Q: What does r²SCAN give for Cr4CaC4 [I4/m]?
A: The unscreened plasma energy of free electrons is 2.19 eV, the least unscreened plasma energy over polarisations is 2.05 eV, the lowest plasmon is 15.68 eV, the sunlight absorbed by an opaque piece is 50 %, the daylight through a 10 nm film is 30 % and the width of hyperbolic range is 0.00 eV.

Task: estimate the r²SCAN result for IrNiTi [P63/mmc].
Answer: unscreened plasma energy of free electrons 4.24 eV, least unscreened plasma energy over polarisations 3.99 eV, lowest plasmon 8.10 eV, sunlight absorbed by an opaque piece 43 %, daylight through a 10 nm film 15 % and width of hyperbolic range 0.00 eV

Task: estimate the r²SCAN result for Mg5Ag2In2 [Cmce].
Answer: unscreened plasma energy of free electrons 5.78 eV, least unscreened plasma energy over polarisations 5.27 eV, lowest plasmon 10.17 eV, plasmonic quality −ε1/ε2 at 633 nm 1.8, sunlight absorbed by an opaque piece 15 % and daylight through a 10 nm film 22 %

Task: estimate the r²SCAN result for In3Mg2Sr [P63/mmc].
Answer: unscreened plasma energy of free electrons 4.26 eV, least unscreened plasma energy over polarisations 3.19 eV, lowest plasmon 11.05 eV, plasmonic quality −ε1/ε2 at 633 nm 1.2, sunlight absorbed by an opaque piece 23 % and daylight through a 10 nm film 22 %